Simulation summary

CuKPuS₂Se (#11) by r²SCAN+rVV10 -> energy above the convex hull 42 meV per atom, E_coh 4.34 eV per atom, DOS at the Fermi level 0.46 per eV per atom, Sommerfeld parameter γ from the bare DOS at EF 6.48 mJ/(mol K²), volumetric mass density 5.41 g/cc, energy of formation including the spin-orbit interaction -1.417 eV per atom